Calculations on BiF3 (P63/mmc) with DFT (r2SCAN) yield a cell volume (8 atoms) of 103.1 Å³.

Calculations on GaAl₂AsSb₂ (P3m1, No. 156) with DFT-PBE yield a cell volume (Z = 1) of 166.8 Å³ and a volume per atom of 27.80 Å³.

Calculations on FeNiP₆ (C2/m, No. 12) with DFT-PBE yield a cell volume of 467.2 Å³, a number of atoms in the cell of 32 and a volume per atom of 14.60 Å³.

With DFT (LDA), we obtain for BaAs2Bi (C2/m) a cell volume of 466.3 Å³, a number of formula units Z of 4 and a volume per atom of 29.15 Å³.

Calculations on AuSb₃ (Im3̄m, No. 229) with r2SCAN+rVV10 yield a cell volume of 203.8 Å³ and a number of atoms in the cell of 8.

With PET-MAD (a learned potential that was trained on r2SCAN), at its own relaxed structure and not DFT's, we obtain for orthorhombic calcium hydride a cell volume (Z = 4) of 141.5 Å³ and a volume per atom of 11.79 Å³.

With EAM (force field), we obtain for Ti₅W (P6/mmm, No. 191) a cell volume (Z = 1) of 106.9 Å³ and a volume per atom of 17.82 Å³.

Calculations on CdHgZn2Se4 (Pm) with DFT (r2SCAN) yield a cell volume (8 atoms) of 205.4 Å³ and a volume per atom of 25.67 Å³.